First-principles data

C4H12N12Na2O6 [#12] was studied in r²SCAN+rVV10, where its per-atom electron population of the occupied H(1s) states equals 0.4 and its mean energy of the filled hydrogen 1s states measured from the valence band edge equals -6.70 eV.
CaGdNi2Zn [#44] was studied in r²SCAN, where its per-atom electron population of the occupied Gd(5d) states equals 2.6, its occupied Gd 5d band center relative to the Fermi level equals -2.14 eV, its per-atom electron population of the occupied Gd(4f) states equals 7.1, its occupied Gd 4f band center relative to the Fermi level equals -5.34 eV, its per-atom electron population of the occupied Ni(3d) states equals 9.0 and its occupied Ni 3d band center relative to the Fermi level equals -1.80 eV.
La2Pt6Al [#164] was studied in r²SCAN, where its per-atom electron population of the occupied La(5d) states equals 2.1, its occupied La 5d band center relative to the Fermi level equals -3.42 eV, its per-atom electron population of the occupied La(4f) states equals 0.2, its occupied La 4f band center relative to the Fermi level equals -2.52 eV, its per-atom electron population of the occupied Pt(5d) states equals 9.0 and its occupied Pt 5d band center relative to the Fermi level equals -3.24 eV.
La3Y2Sc [Cmmm] was studied in r²SCAN, where its per-atom electron population of the occupied La(5d) states equals 2.5, its occupied La 5d band center relative to the Fermi level equals -1.01 eV, its per-atom electron population of the occupied La(4f) states equals 0.1, its occupied La 4f band center relative to the Fermi level equals -0.52 eV, its per-atom electron population of the occupied Y(4d) states equals 1.8 and its occupied Y 4d band center relative to the Fermi level equals -0.88 eV.
C5H8F4N2O [C2/c] was studied in r²SCAN+rVV10, where its per-atom electron population of the occupied C(2p) states equals 2.8, its mean energy of the filled carbon 2p states measured from the valence band edge equals -5.03 eV, its per-atom electron population of the occupied H(1s) states equals 0.7, its mean energy of the filled hydrogen 1s states measured from the valence band edge equals -5.28 eV, its per-atom electron population of the occupied O(2p) states equals 4.4 and its mean energy of the filled oxygen 2p states measured from the valence band edge equals -2.84 eV.
Within r²SCAN+rVV10, Au2RuCl6 [C2/c] is found to have a per-atom electron population of the occupied Au(5d) states of 9.6, an occupied Au 5d band center relative to the Fermi level of -2.84 eV, a per-atom electron population of the occupied Ru(4d) states of 6.4, an occupied Ru 4d band center relative to the Fermi level of -3.34 eV, a per-atom electron population of the occupied Cl(3p) states of 5.3 and an occupied Cl 3p band center relative to the Fermi level of -3.47 eV.
Within r²SCAN, LaRh3GaB [Cmcm] is found to have a per-atom electron population of the occupied La(5d) states of 1.9, an occupied La 5d band center relative to the Fermi level of -2.41 eV, a per-atom electron population of the occupied La(4f) states of 0.2, an occupied La 4f band center relative to the Fermi level of -1.49 eV, a per-atom electron population of the occupied Rh(4d) states of 8.3 and an occupied Rh 4d band center relative to the Fermi level of -2.52 eV.
Within r²SCAN, Sc10PdAg3 [#194] is found to have a per-atom electron population of the occupied Sc(3d) states of 1.8, an occupied Sc 3d band center relative to the Fermi level of -1.12 eV, a per-atom electron population of the occupied Pd(4d) states of 9.2, an occupied Pd 4d band center relative to the Fermi level of -4.38 eV, a per-atom electron population of the occupied Ag(4d) states of 9.7 and an occupied Ag 4d band center relative to the Fermi level of -5.32 eV.